First-principles data

[r2SCAN shifted to the HSE06 gap] Al1 Ir1 Mg1 Zr1 [#216]: static index of refraction (electronic only) = 4.07, high-frequency dielectric constant ε_∞ = 16.6, n(589 nm) = 5.57, direct absorption onset at α = 1 μm⁻¹ = 2.07 eV, calculated absorption onset energy minus bandgap = 0.64 eV, direct absorption onset at α = 10 μm⁻¹ = 2.21 eV
[SCAN+rVV10] Ba2 Ge1 Pd1 [#38]: near-Fermi-level density of states (DOS, window half-width ≈ 0.2 eV) = 0.467 states/eV per atom, ⟨v_F⟩ = 3.377 10⁵ m/s
[r2SCAN meta-GGA] Ga2 Gd3 Hg1 Mg3 [#189]: N_5d(E_F) of Gd in states/(eV·Gd atom) = 0.57, N_4f(E_F) of Gd in states/(eV·Gd atom) = 0.027, N_5d(E_F) of Hg in states/(eV·Hg atom) = 0.008, N_4s(E_F) of Ga in states/(eV·Ga atom) = 0.007, N_4p(E_F) of Ga in states/(eV·Ga atom) = 0.38
[r2SCAN meta-GGA] B2 Ir3 Sc1(112̄1) surface [#191], Ir-terminated, with ScIr₂B₂ beneath: vacuum work function = 5.1 eV
[r2SCAN meta-GGA] Gd3 Nb1 O7 [#7]: formation enthalpy = -3.4 eV atom⁻¹
[r2SCAN meta-GGA] Ba4Hf3TiO12 [Amm2]: spontaneous polarisation = 14.4 μC/cm2, upper bound on the polarization switching barrier = 8.3 meV atom⁻¹, polar well depth ΔE per atom (upper bound) = 8.3 meV atom⁻¹, intrinsic coercive field E_c (upper bound) = 10.1 MV/cm, energy of the nonpolar reference structure relative to the polar phase = 8.3 meV atom⁻¹
[SOGGA] hafnium ditelluride (HfTe₂) [#186]: formation enthalpy = -0.8 eV atom⁻¹
[DFT (PBEsol)] AuCuZn2 [Pmmn], -1.6% biaxial strain in the (001) plane (remark: without LO-TO splitting): top zone-centre optical mode = 216 1/cm
[r2SCAN meta-GGA] Al1 Ge1 Sr2 [#38]: elastic stiffness C11 = 90.3 GPa, elastic stiffness C12 = 18.4 GPa, elastic stiffness C13 = 18.5 GPa, elastic stiffness C22 = 68.6 GPa, elastic stiffness C23 = 20.6 GPa, elastic stiffness C33 = 63.9 GPa
[r2SCAN meta-GGA] Al2 Ir1 Ti8 [#71]: mean Bader effective charge Q_B of Ti = 0.76 e, mean Bader effective charge Q_B of Ir = -3.07 e, mean Bader effective charge Q_B of Al = -1.50 e
[HSE06 hybrid DFT] RhOF [Pmmn]: calculated minimum vertical gap between the valence and conduction bands = 2.11 eV, calculated band gap including spin-orbit coupling = 2.13 eV
[DFT-LDA] Zr3ZnN [Cmcm]: B_0 = 152 GPa